DFT results

C₁₂H₁₈BrN₄O₃Re [P-1]
functional: r2SCAN+rVV10
computed least direct gap: 4.04 eV
computed band gap with spin-orbit coupling: 3.95 eV

SnI2 [P63mc]
functional: r2SCAN+rVV10 shifted to the HSE06 gap
refractive index at 589 nm (across c): 2.95
refractive index at 589 nm (along c): 2.86

Rb₂NaInAs₂ [Ibam]
functional: r2SCAN+rVV10 shifted to the HSE06 gap
computed onset above band gap: 0.19 eV
onset of direct absorption at 10 per μm: 2.27 eV
direct absorption at 589 nm: 5.9 per μm
efficiency of an ideal solar cell 0.5 μm thick by direct absorption: 27.6 %

CrAlP [I4mm]
functional: r2SCAN shifted to the HSE06 gap
refractive index at long wavelengths: 4.82
electronic permittivity: 23.2
refractive index at 589 nm: 5.52
birefringence at long wavelengths: 0.199
birefringence at 589 nm: 0.284
onset of direct absorption at 1 per μm: 1.00 eV

CsHg₂InCl₄ [P1]
functional: r2SCAN+rVV10
energy of formation: -1.24 eV per atom

IrPtGe2 [Pmn21]
functional: r2SCAN meta-GGA
mean Bader charge (Ir): -0.61 e
mean Bader charge (Pt): -0.66 e
mean Bader charge (Ge): 0.63 e

chalcopyrite ZnSiAs₂ [I-42d], Ge substitutional on Zn, 1/10 substitution
functional: HSE06 hybrid DFT
substitution energy: 2.53 eV

Mg₃Rh₂Ga₄ [C2/m]
functional: r2SCAN meta-GGA
electrons per atom (filled shells, Rh 4d): 8.6
band centre from the Fermi level (filled shells, Rh 4d): -2.75 eV
electrons per atom (filled shells, Ga 4s): 1.2
band centre from the Fermi level (filled shells, Ga 4s): -6.99 eV
electrons per atom (filled shells, Ga 4p): 2.6
band centre from the Fermi level (filled shells, Ga 4p): -3.57 eV

alpha-Zr [P6₃/mmc], dilute Ir dopant
functional: r2SCAN meta-GGA
remark: it replaces Zr
heat of solution from its element: -0.48 eV
heat of solution at saturation: 1.82 eV
change of volume: -15.7 Å³ per solute atom
strongest binding with a neighbouring vacancy: 0.46 eV

RbSeO4F [P-1]
functional: r2SCAN meta-GGA
mean electron mass: 2.83 electron masses

Co7Ga3 [C2/m]
functional: GAM
remark: doubtful: it includes the strain energy of another functional's geometry
energy of formation: -0.21 eV per atom

Hf-Al-Si-O glass (cation ratio Hf:Al:Si = 50:28:22)
functional: r2SCAN+rVV10
remark: a learned potential made the glass
Cahill-Pohl minimum thermal conductivity at 300 K: 0.95 W/(m K)
Cahill-Pohl minimum thermal conductivity at high temperature: 1.1 W/(m K)
longitudinal speed of sound: 4.78 km/s
transverse speed of sound: 2.65 km/s